Li2AgAsSe3S (Cm) was studied in PET-MAD-S 1.6 (machine-learned potential), where its Hill-averaged shear modulus G_H equals 12.42 GPa, its Young's modulus (Voigt–Reuss–Hill average) equals 33.29 GPa, its ω_max(Γ) of the simulation cell equals 406.2 1/cm, its ΔE_mix vs. I-42m Li2AgAsS4 and I-42m Li2AgAsSe4 equals 1.181 meV atom⁻¹, its Poisson's ratio ν_H in the Hill approximation equals 0.340 and its longitudinal sound speed in the polycrystalline material equals 3.511 km s⁻¹. La6AgSe5 (C2/m) was studied in r²SCAN+rVV10, where its ε′(633 nm) equals -2.5 and its ε″(633 nm) equals 3.3. Within r2SCAN, CrBe12 (I4/mmm) is found to have a number of electrons outside the atoms per formula unit of 13.34. Within SevenNet-0 (machine-learned potential), Fe2Ni2Tl (R-3m) is found to have a Hill-averaged shear modulus G_H of 28.13 GPa, a Young's modulus (Voigt–Reuss–Hill average) of 77.44 GPa, an elastic constant C11 of 190.8 GPa, an elastic constant C12 of 102.1 GPa, an elastic constant C13 of 94.53 GPa and an elastic constant C33 of 91.77 GPa. C4H10N4Si (P2_1) was studied in r²SCAN+rVV10, where its C11 equals 13.1 GPa, its C12 equals 2.6 GPa, its C13 equals 10.6 GPa, its C22 equals 22.1 GPa, its C23 equals 2.8 GPa and its C33 equals 16.2 GPa. Within r2SCAN, CaCuAs (P6_3/mmc) is found to have a linear pressure coefficient of E_g of 0.8 meV/GPa, a calculated dE_g/d ln V of -0.05 eV, a calculated logarithmic volume derivative of the minimum direct bandgap of -5.42 eV and an incompressibility K of 66.7 GPa. C6H6S6 (P2_1/c) (uniaxial [010] strain of +2.4%, laterally clamped) was studied in r²SCANh (remark: doubtful: a control may not isolate what it is meant to, or may not be quite as described), where its calculated lowest direct bandgap equals 3.392 eV. Within r²SCAN+D3(BJ), Hf3S5Se (Cm) (remark: without LO-TO splitting) is found to have a highest-frequency Γ mode without LO–TO splitting of 333 1/cm.